PBEsol+D3 run on Al4SrBaO8 [No. 162] (remark: doubtful: it includes the strain energy of another functional's geometry) finished: formation energy = -3.18 eV/atom
r2SCAN run on Cu2.688Ag0.312PS4 [No. 31], random solid solution finished: formation energy = -0.35 eV/atom
r2SCAN run on Be2HgTe3 [No. 44] finished: formation energy = -0.35 eV/atom
WC run on MgTiRhTl [F-43m] finished: formation energy = -0.23 eV/atom
r2SCAN run on Dy4PbTe3 [No. 65] finished: formation energy = -1.39 eV/atom
HSE06 run on Ti2ZnAl [I4/mmm] finished: formation energy = -0.30 eV/atom
LDA run on K2TaNbO6 [Imm2] (remark: doubtful: it includes the strain energy of another functional's geometry) finished: formation energy = -2.98 eV/atom
r2SCAN run on Cu3AsSe3S [Cm] finished: formation energy = -0.21 eV/atom
MACE-MPA-0 (machine-learned potential) run on Si4CGe3 [No. 8] finished: formation energy = 0.21 eV/atom
r2SCAN run on Ru2Y2O7 pyrochlore finished: formation energy = -2.47 eV/atom
r2SCAN run on PdCaGe [No. 189] finished: formation energy = -0.71 eV/atom
rev-vdW-DF2 run on SnC5Si2 [No. 82] finished: formation energy = 0.56 eV/atom
r2SCAN run on Ta2BeP [P21/m] finished: formation energy = -0.71 eV/atom
r2SCAN run on Pt9PdRh2 [No. 123] finished: formation energy = -0.02 eV/atom
HSE06 run on Al3BS2 [P63/mmc] finished: formation energy = -0.69 eV/atom
r2SCAN run on BaPtP2O8 [No. 12] finished: formation energy = -2.22 eV/atom